Compound, Space group, Functional, Remark, Result
Bi3SbTe6, No. 166, HSE06+SOC, -, thermoelectric power of the undoped crystal at room temperature with density-of-states scattering -78 μV/K; thermoelectric power of the undoped crystal at 600 K with density-of-states scattering -107 μV/K; thermoelectric power of the undoped crystal at 900 K with density-of-states scattering -107 μV/K
K2NaGaAs2, No. 72, r2SCAN+SOC, -, thermoelectric power of the undoped crystal at 900 K with density-of-states scattering -773 μV/K
RbAuBr3, No. 12, HSE06+SOC, -, thermoelectric power of the undoped crystal at 600 K with density-of-states scattering -278 μV/K; thermoelectric power of the undoped crystal at 900 K with density-of-states scattering -260 μV/K
Cs2Pt3Se4, No. 69, r2SCAN+SOC, -, thermoelectric power of the undoped crystal at 900 K with density-of-states scattering 319 μV/K
Y3Au3Sb4, No. 220, r2SCAN+SOC, "The undoped crystal's own electrons and holes change the coefficient by 10 μV/K or more up to 10¹⁸ per cm³ at 600 K and up to 10¹⁹ at 900 K, and the second set's often at heavier doping and lower temperature too. Those values, of which some even have their sign reversed, hang on the gap, and on giving electrons and holes the same relaxation time. r2SCAN usually makes a gap too narrow. HSE06 gives these bands a gap of 0.86 eV", thermoelectric power of the undoped crystal at 600 K with density-of-states scattering -579 μV/K; thermoelectric power of the undoped crystal at 900 K with density-of-states scattering -392 μV/K
WMo2Te4Se2, P3m1, r2SCAN+SOC, "The undoped crystal's own electrons and holes change the coefficient by 10 μV/K or more up to 10¹⁹ per cm³ at 600 K and up to 10²⁰ at 900 K, and the second set's often at heavier doping and lower temperature too. Those values, of which some even have their sign reversed, hang on the gap, and on giving electrons and holes the same relaxation time. r2SCAN usually makes a gap too narrow. HSE06 gives these bands a gap of 0.71 eV", thermoelectric power of the undoped crystal at room temperature with density-of-states scattering -698 μV/K; thermoelectric power of the undoped crystal at 600 K with density-of-states scattering -423 μV/K; thermoelectric power of the undoped crystal at 900 K with density-of-states scattering -314 μV/K
Ca4Sb2Te, No. 122, r2SCAN+SOC, -, thermoelectric power of the undoped crystal at 900 K with density-of-states scattering 742 μV/K
MgIn2GeN4, No. 121, r2SCAN+SOC, "The undoped crystal's own electrons and holes change the coefficient by 10 μV/K or more up to 10¹⁸ per cm³ at 900 K, and the second set's often at heavier doping and lower temperature too. Those values hang on the gap, and on giving electrons and holes the same relaxation time. r2SCAN usually makes a gap too narrow. HSE06 gives these bands a gap of 1.94 eV", thermoelectric power of the undoped crystal at 900 K with density-of-states scattering -647 μV/K
Ba4YCuW2O12, No. 123, r2SCAN+SOC, "The undoped crystal's own electrons and holes change the coefficient by 10 μV/K or more up to 10²⁰ per cm³ at 300 K, up to 10²¹ at 600 K and up to 10²¹ at 900 K, and the second set's often at heavier doping and lower temperature too. Those values, of which some even have their sign reversed, hang on the gap, and on giving electrons and holes the same relaxation time. r2SCAN usually makes a gap too narrow. HSE06 gives these bands a gap of 1.37 eV", thermoelectric power of the undoped crystal at room temperature with density-of-states scattering -259 μV/K; thermoelectric power of the undoped crystal at 600 K with density-of-states scattering -178 μV/K; thermoelectric power of the undoped crystal at 900 K with density-of-states scattering -143 μV/K
BaBiSe2F, No. 129, HSE06+SOC, -, thermoelectric power of the undoped crystal at room temperature with density-of-states scattering -740 μV/K; thermoelectric power of the undoped crystal at 600 K with density-of-states scattering -440 μV/K; thermoelectric power of the undoped crystal at 900 K with density-of-states scattering -331 μV/K
TmCuPb, No. 186, r2SCAN+SOC, "The undoped crystal's own electrons and holes change the coefficient by 10 μV/K or more up to 10²⁰ per cm³ at 300 K, up to 10²¹ at 600 K and up to 10²¹ at 900 K, and the second set's often at heavier doping and lower temperature too. Those values, of which some even have their sign reversed, hang on the overlap, and on giving electrons and holes the same relaxation time. r2SCAN can close a real gap. In the DFT code and without spin-orbit coupling, HSE06 gives these bands no gap", thermoelectric power of the undoped crystal at room temperature with density-of-states scattering 2 μV/K; thermoelectric power of the undoped crystal at 600 K with density-of-states scattering 6 μV/K; thermoelectric power of the undoped crystal at 900 K with density-of-states scattering 9 μV/K
OsSbTe, No. 14, r2SCAN+SOC, "The undoped crystal's own electrons and holes change the coefficient by 10 μV/K or more up to 10¹⁹ per cm³ at 900 K, and the second set's often at heavier doping and lower temperature too. Those values hang on the gap, and on giving electrons and holes the same relaxation time. r2SCAN usually makes a gap too narrow. HSE06 gives these bands a gap of 1.34 eV", thermoelectric power of the undoped crystal at 600 K with density-of-states scattering -340 μV/K; thermoelectric power of the undoped crystal at 900 K with density-of-states scattering -190 μV/K
Ag2Cu2TiS4, I-42m, r2SCAN+SOC, -, thermoelectric power of the undoped crystal at 900 K with density-of-states scattering 494 μV/K
Ba3MgGe2, Ibam, r2SCAN+SOC, "The undoped crystal's own electrons and holes change the coefficient by 10 μV/K or more up to 10¹⁹ per cm³ at 600 K and up to 10²⁰ at 900 K, and the second set's often at heavier doping and lower temperature too. Those values, of which some even have their sign reversed, hang on the gap, and on giving electrons and holes the same relaxation time. r2SCAN usually makes a gap too narrow. HSE06 gives these bands a gap of 0.46 eV", thermoelectric power of the undoped crystal at room temperature with density-of-states scattering -396 μV/K; thermoelectric power of the undoped crystal at 600 K with density-of-states scattering -246 μV/K; thermoelectric power of the undoped crystal at 900 K with density-of-states scattering -171 μV/K
Cu2WSe4, No. 111, r2SCAN+SOC, "The undoped crystal's own electrons and holes change the coefficient by 10 μV/K or more up to 10¹⁸ per cm³ at 900 K, and the second set's often at heavier doping and lower temperature too. Those values hang on the gap, and on giving electrons and holes the same relaxation time. r2SCAN usually makes a gap too narrow. HSE06 gives these bands a gap of 1.59 eV", thermoelectric power of the undoped crystal at 600 K with density-of-states scattering -164 μV/K; thermoelectric power of the undoped crystal at 900 K with density-of-states scattering -140 μV/K
Ga2AlTe3, C2/m, HSE06+SOC, -, thermoelectric power of the undoped crystal at 900 K with density-of-states scattering 224 μV/K
wurtz-stannite Ag2CdGeS4, -, HSE06+SOC, -, thermoelectric power of the undoped crystal at 900 K with density-of-states scattering -977 μV/K
C16H8Cl2Cu2N4O2, P-1, r2SCAN+SOC, "The undoped crystal's own electrons and holes change the coefficient by 10 μV/K or more up to 10¹⁹ per cm³ at 300 K, up to 10²⁰ at 600 K and up to 10²¹ at 900 K, and the second set's often at heavier doping and lower temperature too. Those values hang on the gap, and on giving electrons and holes the same relaxation time. r2SCAN usually makes a gap too narrow. HSE06 gives these bands a gap of 0.80 eV; The holes are so heavy that they may hop rather than move in bands, which the calculation assumes", thermoelectric power of the undoped crystal at 600 K with density-of-states scattering 146 μV/K; thermoelectric power of the undoped crystal at 900 K with density-of-states scattering 169 μV/K
ruarsite (RuAsS), P21/c, r2SCAN+SOC, "The undoped crystal's own electrons and holes change the coefficient by 10 μV/K or more up to 10¹⁹ per cm³ at 900 K, and the second set's often at heavier doping and lower temperature too. Those values hang on the gap, and on giving electrons and holes the same relaxation time. r2SCAN usually makes a gap too narrow. HSE06 gives these bands a gap of 1.51 eV", thermoelectric power of the undoped crystal at 600 K with density-of-states scattering -380 μV/K; thermoelectric power of the undoped crystal at 900 K with density-of-states scattering -221 μV/K
RbMo3Se3, No. 176, r2SCAN+SOC, "The undoped crystal's own electrons and holes change the coefficient by 10 μV/K or more up to 10²⁰ per cm³ at 300 K, up to 10²⁰ at 600 K and up to 10²⁰ at 900 K, and the second set's often at heavier doping and lower temperature too. Those values, of which some even have their sign reversed, hang on the gap, and on giving electrons and holes the same relaxation time. r2SCAN can close a real gap. HSE06 gives these bands no gap", thermoelectric power of the undoped crystal at room temperature with density-of-states scattering -13 μV/K; thermoelectric power of the undoped crystal at 600 K with density-of-states scattering -3 μV/K; thermoelectric power of the undoped crystal at 900 K with density-of-states scattering 1 μV/K
LiZnSb, No. 216, HSE06+SOC, -, thermoelectric power of the undoped crystal at 600 K with density-of-states scattering 614 μV/K; thermoelectric power of the undoped crystal at 900 K with density-of-states scattering 462 μV/K
K4BeAs2, No. 166, r2SCAN+SOC, "The undoped crystal's own electrons and holes change the coefficient by 10 μV/K or more up to 10¹⁸ per cm³ at 900 K, and the second set's often at heavier doping and lower temperature too. Those values hang on the gap, and on giving electrons and holes the same relaxation time. r2SCAN usually makes a gap too narrow. HSE06 gives these bands a gap of 1.55 eV; The holes are so heavy that they may hop rather than move in bands, which the calculation assumes", thermoelectric power of the undoped crystal at 900 K with density-of-states scattering -692 μV/K
CuPt-ordered In0.5Ga0.5P, No. 160, r2SCAN+SOC, -, thermoelectric power of the undoped crystal at 600 K with density-of-states scattering -879 μV/K; thermoelectric power of the undoped crystal at 900 K with density-of-states scattering -583 μV/K
TlCu2TaS4, No. 40, r2SCAN+SOC, -, thermoelectric power of the undoped crystal at 900 K with density-of-states scattering -215 μV/K
HgGeSe, No. 31, HSE06+SOC, -, thermoelectric power of the undoped crystal at room temperature with density-of-states scattering -646 μV/K; thermoelectric power of the undoped crystal at 600 K with density-of-states scattering -369 μV/K; thermoelectric power of the undoped crystal at 900 K with density-of-states scattering -270 μV/K
La2Ag2O2TeSe, No. 99, HSE06+SOC, -, thermoelectric power of the undoped crystal at 900 K with density-of-states scattering -858 μV/K
Sc2TiRh5B2, No. 127, r2SCAN+SOC, "The undoped crystal's own electrons and holes change the coefficient by 10 μV/K or more up to 10²¹ per cm³ at 300 K, up to 10²¹ at 600 K and up to 10²¹ at 900 K, and the second set's often at heavier doping and lower temperature too. Those values, of which some even have their sign reversed, hang on the overlap, and on giving electrons and holes the same relaxation time. r2SCAN can close a real gap", thermoelectric power of the undoped crystal at room temperature with density-of-states scattering 7 μV/K; thermoelectric power of the undoped crystal at 600 K with density-of-states scattering 8 μV/K; thermoelectric power of the undoped crystal at 900 K with density-of-states scattering 8 μV/K
La3Ga4Cl, No. 140, HSE06+SOC, -, thermoelectric power of the undoped crystal at room temperature with density-of-states scattering 14 μV/K; thermoelectric power of the undoped crystal at 600 K with density-of-states scattering 20 μV/K; thermoelectric power of the undoped crystal at 900 K with density-of-states scattering 23 μV/K
BaSr2As4, No. 43, HSE06+SOC, -, thermoelectric power of the undoped crystal at 600 K with density-of-states scattering -908 μV/K; thermoelectric power of the undoped crystal at 900 K with density-of-states scattering -608 μV/K
WMo2Se4S2, No. 156, r2SCAN+SOC, "The undoped crystal's own electrons and holes change the coefficient by 10 μV/K or more up to 10¹⁹ per cm³ at 900 K, and the second set's often at heavier doping and lower temperature too. Those values hang on the gap, and on giving electrons and holes the same relaxation time. r2SCAN usually makes a gap too narrow. HSE06 gives these bands a gap of 1.13 eV", thermoelectric power of the undoped crystal at 600 K with density-of-states scattering -472 μV/K; thermoelectric power of the undoped crystal at 900 K with density-of-states scattering -375 μV/K
Ba2HfTe2S2, No. 139, HSE06+SOC, -, thermoelectric power of the undoped crystal at room temperature with density-of-states scattering 352 μV/K; thermoelectric power of the undoped crystal at 600 K with density-of-states scattering -43 μV/K; thermoelectric power of the undoped crystal at 900 K with density-of-states scattering -152 μV/K
Sr2Bi2O7, Imma, r2SCAN+SOC, "The undoped crystal's own electrons and holes change the coefficient by 10 μV/K or more up to 10¹⁸ per cm³ at 600 K and up to 10¹⁹ at 900 K, and the second set's often at heavier doping and lower temperature too. Those values, of which some even have their sign reversed, hang on the gap, and on giving electrons and holes the same relaxation time. r2SCAN usually makes a gap too narrow. HSE06 gives these bands a gap of 1.71 eV", thermoelectric power of the undoped crystal at 600 K with density-of-states scattering -660 μV/K; thermoelectric power of the undoped crystal at 900 K with density-of-states scattering -430 μV/K